Computed values

- CuRh2Sr4Zn (No. 187): r2SCAN+rVV10 (remark: metallic, and in good metals electrons carry most of the heat) bulk over shear modulus 2.79, longitudinal sound speed 3.06 km/s, transverse sound speed 1.51 km/s, mean sound speed 1.69 km/s, Debye temperature 160 K, minimum lattice thermal conductivity 0.34 W/(m K)
- Zn2Ti2SnO7 (Cmcm): r²SCAN bulk over shear modulus 2.05, longitudinal sound speed 4.84 km/s, transverse sound speed 2.63 km/s, mean sound speed 2.93 km/s, Debye temperature 366 K, minimum lattice thermal conductivity 0.99 W/(m K)
- Al4PtRhY2 (No. 38): r²SCAN (remark: metallic, and in good metals electrons carry most of the heat) bulk over shear modulus 1.95, longitudinal sound speed 5.11 km/s, transverse sound speed 2.82 km/s, mean sound speed 3.14 km/s, Debye temperature 351 K, minimum lattice thermal conductivity 0.84 W/(m K)
- MoTiZn6 (No. 123): r²SCAN (remark: metallic, and in good metals electrons carry most of the heat) bulk over shear modulus 1.78, longitudinal sound speed 5.45 km/s, transverse sound speed 3.09 km/s, mean sound speed 3.44 km/s, Debye temperature 422 K, minimum lattice thermal conductivity 1.1 W/(m K)